Computed values

CsRbCuP (space group P21/m) was studied in r2SCAN+rVV10, where its average Cs Bader charge equals 0.68 e, its average Rb Bader charge equals 0.72 e, its average Cu Bader charge equals -0.08 e and its average P Bader charge equals -1.32 e. Electrons in AlSiS (space group R-3m) was studied in r2SCAN with spin–orbit coupling (remark: The undoped crystal's own electrons and holes change the coefficient by 10 μV/K or more up to 10¹⁸ per cm³ at 900 K, and the second set's often at heavier doping and lower temperature too. Those values hang on the gap, and on giving electrons and holes the same relaxation time. r2SCAN usually makes a gap too narrow. HSE06 gives these bands a gap of 1.47 eV), where its maximum PF/τ at 300 K equals 13 ×10¹⁰ W/(m K² s), its maximum PF/τ at 600 K equals 32 ×10¹⁰ W/(m K² s) and its maximum PF/τ at 900 K equals 55 ×10¹⁰ W/(m K² s). Within r2SCAN, tetragonal Ni$_2$PtV (space group I$\bar{4}$m2) is found to have a vanadium 3d density of states at the Fermi energy per eV per vanadium atom of 1.12, a nickel 3d density of states at the Fermi energy per eV per nickel atom of 0.61 and a platinum 5d density of states at the Fermi energy per eV per platinum atom of 0.29. rhombohedral thulium formate (space group R3m) was studied in r2SCAN, where its max. polar LO freq. equals 3081 cm-1.